DFT results

| formula | symmetry | case | functional | average lattice thermal conductivity at 300 K from the Boltzmann transport equation (HSE06, mass of one element changed) [W/m·K] | maximum directional κ_lat at T = 300 K from the phonon BTE with HSE06 force constants and an artificial mass for one element [W/m·K] | lattice thermal conductivity along the least conductive direction at 300 K (BTE, HSE06, atomic mass of one element changed) [W/m·K] | lattice thermal conductivity anisotropy ratio κ_max/κ_min at 300 K (BTE, HSE06, one element's mass changed) | average isotopically pure lattice thermal conductivity at 300 K (BTE, HSE06, atomic mass of one element changed) [W/m·K] | average fractional linewidth Γ/ω at T = 300 K from the HSE06 phonon BTE with a fictitious mass for one atomic species [%] |
|---|---|---|---|---|---|---|---|---|---|
| CuNaO2 | C2/m | temperature: 300, mass of: Na, mass: 6.9 | Boltzmann equation in the hybrid HSE06, with Na's mass set to 6.9 | 30.23 | 74.91 | 5.68 | 13.18 | 30.62 | 2.35 |